Crystal, Space group, Case, Theory, Result
YBO3, R-3c, -, HSEsol, absorption edge at α = 10 μm⁻¹ 7.910 eV; reflectance at 589 nm 7.290 %; refractive index at 589 nm 1.740; optical constant k at λ = 589 nm 0.000; refractive index at 193 nm 1.981; optical constant k at λ = 193 nm 0.000
K2NiF4-type Ca2GeO4, I4/mmm, "+1.5% biaxial strain in the (100) plane, other dimensions held", DFT-PBEsol, absorption edge at α = 10 μm⁻¹ 4.411 eV; reflectance at 589 nm 12.50 %; refractive index at 589 nm 2.094; optical constant k at λ = 589 nm 0.000; refractive index at 193 nm 2.362; optical constant k at λ = 193 nm 0.968
InAl4As4Sb, I-4m2, at 8 GPa, DFT-r2SCAN, absorption edge at α = 10 μm⁻¹ 3.000 eV; reflectance at 589 nm 29.31 %; refractive index at 589 nm 3.360; optical constant k at λ = 589 nm 0.046; refractive index at 193 nm 1.502
SnS2O8, C2/m, -, DFT-HSE06, absorption edge at α = 10 μm⁻¹ 5.968 eV; reflectance at 589 nm 6.299 %; refractive index at 589 nm 1.670; optical constant k at λ = 589 nm 0.000; refractive index at 193 nm 1.889; optical constant k at λ = 193 nm 0.313